{"compound": "GaAlSe3", "space_group": "Cc", "method": "r2SCAN and r2SCAN+rVV10", "refractive index for polarisation parallel to the b-axis": 2.486, "refractive index with the optical electric field at polar angle 72° from the z-axis and azimuthal angle 0° from the x-axis": 2.491, "index of refraction for c-polarized light": 2.543}
{"compound": "tetragonal silver indium gallium sulfide Ag2InGaS4", "space_group": "I-4, tetragonal", "method": "DFT-r2SCAN", "ordinary refractive index": 2.540, "index of refraction for c-polarized light": 2.509}
{"compound": "orthorhombic Rb2Ga2P2S9", "space_group": "Pmn2_1, orthorhombic", "method": "DFT-r2SCAN", "refractive index for light polarized along the a axis": 1.994, "refractive index for polarisation parallel to the b-axis": 1.957, "index of refraction for c-polarized light": 1.985}
{"compound": "MgBe2Se3", "space_group": "Cc", "method": "DFT-r2SCAN", "refractive index with the optical electric field at polar angle 46° from the z-axis and azimuthal angle 180° from the x-axis": 2.267, "refractive index for polarisation parallel to the b-axis": 2.268, "refractive index with the optical electric field at polar angle 44° from the z-axis and azimuthal angle 0° from the x-axis": 2.274}